Within r²SCAN+rVV10, PdGa2I8 (C2/m, monoclinic) is found to have a mean electron effective mass of 4.60 electron masses. Within r²SCAN+U+rVV10, (NH4)2VO(P2O7) (P4bm) is found to have a mean electron effective mass of 28.00 electron masses. Within DFT (PBEsol), Ba2La2ZnW2O12 (R-3) is found to have a mean electron effective mass of 2.13 electron masses. Within r²SCAN+U+rVV10, NH4Fe(SO4)2 (R3, rhombohedral) is found to have a mean electron effective mass of 22.00 electron masses. Within r²SCAN+U, LiMn(HPO4)2 (P2_12_12, orthorhombic) is found to have a mean electron effective mass of 2.20 electron masses. Within r2SCAN meta-GGA, Ba3Al2ThO8 (P-3m1, trigonal) is found to have a mean electron effective mass of 0.50 electron masses. beta-Li3TaO4 (pressure: 2.5 GPa) was studied in DFT (PBEsol), where its mean electron effective mass equals 1.45 electron masses. Within r2SCAN meta-GGA, Na2Hg(SO4)2 (C2/c) is found to have a mean electron effective mass of 0.70 electron masses.